DFT results

trigonal Au2In3 in P-3m1, #164 by r²SCAN -> ΔEf -0.23 eV per atom
orthorhombic Bi2I4O13 in P2_12_12_1, #19 by HSE06, corrected for spin-orbit coupling -> ΔEf -0.40 eV per atom
monoclinic Sr3PdAg3 in C2/m, #12 by r²SCAN -> ΔEf -0.36 eV per atom
Zr2Sn2S7Se in Cm by PBEsol -> ΔEf -0.91 eV per atom